Calculated properties

Compound, Space group, Case, Theory, Result, observed
Ta2S5, Cmmm, -, PBE, lowest zone-centre optic mode frequency (negative when imaginary) -136.3 cm-1, -
body-centered cubic K, -, -1.6% (110) biaxial strain, PBEsol, D(E) averaged from about 0.2 eV below to about 0.2 eV above EF 0.731 states/eV per atom; mean Fermi speed 8.346 10⁵ m/s; direction-averaged ωp 4.251 eV; mean ρ0 × λ over crystal directions 21.58 10⁻¹⁶ Ω m²; strain energy per atom 0.654 meV per atom; mean in-plane stress (negative in compression) -0.110 GPa, "unstrained K (Im-3m): plasma energy 3.94 eV (from optical plasma edge, core polarisation neglected)"
WVS2Se2, P3m1, -, r²SCAN+rVV10, total magnetic moment per atom 0.16 μB/atom, -
Ga3P2Sb, "I-4m2, No. 119", "(110) in-plane biaxial strain of -4.5%, no out-of-plane cell relaxation", PBE, strain energy per atom 49.14 meV per atom; mean in-plane stress (negative in compression) -8.193 GPa, -
AlSb, "F-43m, No. 216", under 2 GPa pressure, GW (G0W0@PBE), theoretical bandgap energy 1.66 eV, "AlSb (cubic, F-43m) at ambient pressure: band gap 1.62 eV (298 K)"
LiSc2Ru, "Fm-3m, No. 225", -, anisotropic Eliashberg theory in PBEsol, superconducting transition temperature from anisotropic Eliashberg theory 0.1 K, -
LuCoAl, "R-3m, No. 166", -, r²SCAN, atomic volume 16.8 Å^3/atom, -
CsLiTe, P63/mmc, -, HSE06, atomic volume 37.7 Å^3/atom, -